With DFT (r2SCAN), we obtain for MoNi4 on β-Ga2O3(-201) an interfacial energy of 2.01 J/m2.

With DFT (r2SCAN), we obtain for La3Ag9Au2 (Immm) a real part of the dielectric function at 633 nm of -8.8 and an imaginary part of the dielectric constant at a wavelength of 633 nm of 13.

Calculations on orthorhombic strontium thorium sulfide SrThS<sub>3</sub> (#62) with r²SCAN+rVV10 yield an energy spacing of the two uppermost valence bands of 0.04 eV.

With DFT (r2SCAN), we obtain for tetragonal In-Bi compound InBi (#129) ([100]–[001] shear strain: +0.75%) (remark: doubtful: it relaxed to a cell whose proportions differ from the given one's by over 8%) a lowest optical-branch frequency at the BZ center (negative for an imaginary mode) of 40.98 cm-1.

Calculations on the Pt/AlP (001) interface with r²SCAN with HSE06 band edges (remark: this method failed a lab check: a barrier's change between two contacts on one III–V crystal; this method failed a lab check: a barrier's change between two nitrides or other such compounds on Si or Ge) yield an electron barrier height of 0.960 eV and a hole barrier height of 1.30 eV.

With r²SCAN+U, we obtain for tetragonal strontium bismuth nickel oxide Sr<sub>5</sub>BiNi<sub>2</sub>O<sub>10</sub> (#139) a saturation magnetisation μ_0M_s of 0.047 T and a spin polarisation at the Fermi level of 93 %.

Calculations on Sc2CrIr5B2 (P4/mbm) with DFT (r2SCAN) yield a u<sub>rms</sub> of B along c at 298 K of 0.064 Å and a root-mean-square displacement of boron perpendicular to the c axis at 298 K of 0.075 Å.

With DFT (r2SCAN), we obtain for monoclinic La-Cu-In compound LaCu<sub>2</sub>In<sub>2</sub> (#12) an avg. Bader vol. (La) of 24.0 Å³, an avg. Bader vol. (Cu) of 17.0 Å³ and an avg. Bader vol. (In) of 25.1 Å³.

Calculations on LuMnAl2 (Cmcm) (double counting: fixed, bands: pbesol, kelvin: 600) with PBEsol+DMFT at 600 K with a fixed double counting, paramagnetic yield a DMFT bandgap E<sub>g</sub> in the PM phase of 0.0 eV, a maximum persistent local magnetic moment along one axis in the paramagnetic state (DMFT) of 2.70 μB and a largest unscreened (instantaneous) local moment along one axis within DMFT of 3.07 μB.

With DFT (r2SCAN), we obtain for tetragonal strontium gold oxide SrAu<sub>2</sub>O<sub>4</sub> (#88) a κ<sub>L</sub> along a at 300 K (BTE, r2SCAN) of 13.68 W/(m K), a b-axis κ<sub>l</sub> at T = 300 K obtained by solving the BTE with the r²SCAN functional of 13.68 W/(m K), a lattice contribution to the c-axis thermal conductivity at 300 K from Boltzmann transport theory at the r2SCAN level of 16.84 W/(m K), a mean free path above which phonons carry half of the heat at 300 K (Boltzmann transport, r²SCAN) of 82.2 nm, a directionally averaged lattice thermal conductivity κ<sub>l</sub> at 300 K for a monoisotopic composition (Peierls–Boltzmann equation, r2SCAN) of 14.76 W/(m K) and a τ<sub>4ph</sub>⁻¹/τ<sub>tot</sub>⁻¹ for heat-carrying modes (r2SCAN-BTE, T = 300 K) of 4.9 %.

With DFT (r2SCAN), we obtain for trigonal La<sub>3</sub>LiB<sub>2</sub>O<sub>8</sub> (#164) a magnitude of e²qQ/h at the B site of 0.387 MHz and a position of the highest-frequency peak in the boron NQR spectrum of 0.193 MHz.

Calculations on orthorhombic Mn-Co-Pb compound MnCo<sub>2</sub>Pb<sub>3</sub> (#65) (fixed MnCo<sub>2</sub>Sn<sub>3</sub> cell) with DFT (r2SCAN) (remark: without LO-TO splitting) yield an ω<sub>max</sub>(Γ) of 262 cm-1.

Calculations on orthorhombic lanthanum rhodium platinum germanide La<sub>2</sub>RhPt<sub>7</sub>Ge (#38) with DFT (r2SCAN) yield a colour parameter L* of 81, a CIELAB red-green coordinate a* of 1, a colour coordinate b* of 5 and a C* value in CIELAB color space of 6.

Calculations on Sr2AgHgBi2 (P3m1) (2 + 2 superlattice) with hybrid DFT (HSE06) yield a calculated band gap E<sub>g</sub> of 0.00 eV.

With r²SCAN+SOC, we obtain for p-type carriers in tetragonal ZnBaAsF (#129) (remark: The undoped crystal's own electrons and holes change the coefficient by 10 μV/K or more up to 10¹⁸ per cm³ at 600 K and up to 10¹⁹ at 900 K, and the second set's often at heavier doping and lower temperature too. Those values, of which some even have their sign reversed, hang on the gap, and on giving electrons and holes the same relaxation time. r2SCAN usually makes a gap too narrow. HSE06 gives these bands a gap of 0.91 eV) a S at carrier concentration 1e+18 cm⁻³ and T = 300 K of 496 μV/K, a S at carrier concentration 1e+19 cm⁻³ and T = 300 K of 300 μV/K, a S at carrier concentration 1e+20 cm⁻³ and T = 300 K of 128 μV/K and a S at carrier concentration 1e+21 cm⁻³ and T = 300 K of 46 μV/K.

With hybrid DFT (HSE06), we obtain for Zr on La's site in hexagonal La2O3 (P-3m1) (remark: a level of Zr_La(0) may be missing) a metastable charge-state transition level (1+/0) referenced to the VBM of 4.78 eV, a metastable charge-state transition level (1+/0) under the CBM of 0.53 eV, a metastable charge-state transition level (0/1−) referenced to the VBM of 4.78 eV and a metastable charge-state transition level (0/1−) under the CBM of 0.52 eV.

Calculations on Fr3Hg2F9 (P-3m1) with DFT (r2SCAN) yield a hull distance of 32 meV/atom, a mass density of 6.93 g cm⁻³ and a formation energy per atom including spin-orbit coupling of -2.025 eV/atom.

With hybrid DFT (HSE06), we obtain for rhombohedral strontium zirconium nitride SrZrN<sub>2</sub> (#166) a calculated minimum direct energy gap of 1.72 eV, a mass density of 5.95 g cm⁻³ and a decomposition energy (negative if stable) of 11 meV/atom.

Calculations on a pair made of a missing B atom and a missing N atom (VB–VN) in h-BN with DFT (r2SCAN) (remark: the host may rearrange around v_B–v_N(+2); the host may rearrange around v_B–v_N(+1)) yield a charge-state transition level (2+/1+) referenced to the VBM of -0.45 eV.

Calculations on tetragonal platinum sulfide PtS (#131) ((110)-plane biaxial strain: -1.6%) with PET-OMat-S (machine-learned potential) (remark: without LO-TO splitting) yield an ω<sub>max</sub>(Γ) of 463 cm-1.

Calculations on rhombohedral calcium rhodium oxide Ca<sub>3</sub>RhO<sub>6</sub> (#148) with DFT (r2SCAN) yield a hull distance of 35 meV/atom, a cohesive energy E<sub>c</sub> of 5.11 eV/atom and a mass density of 3.87 g cm⁻³.

With DFT (r2SCAN), we obtain for tetragonal nickel aluminum silicide Ni<sub>15</sub>AlSi<sub>4</sub> (#123) a plasma energy of 1.90 eV, a √⟨v_F²⟩ of 1.65 ×10⁵ m/s, a ρλ of 27.0 ×10⁻¹⁶ Ω m², a lowest Drude plasma frequency of 1.70 eV, an ω<sub>p</sub>,max of 2.00 eV and a resistivity scaling figure of merit ρλ for the best axis of 23.4 ×10⁻¹⁶ Ω m².

With r²SCAN+U, we obtain for cubic CoBa<sub>2</sub>TeO<sub>6</sub> (#225) (at T = 300 K) a frequency ω at which the normalized cumulative κ<sub>L</sub> reaches 50% of 73 cm-1 and a frequency ω at which the normalized cumulative κ<sub>L</sub> reaches 90% of 214 cm-1.

With DFT (r2SCAN), we obtain for orthorhombic molybdenum platinum silicide MoPtSi (#62) a modulus of rigidity (G) of 97.5 GPa, a Young's modulus of 259 GPa, a Poisson ratio of 0.33, a mass density of 12.2 g cm⁻³, a bulk modulus B of 247 GPa and a Ranganathan–Ostoja-Starzewski anisotropy index of 0.34.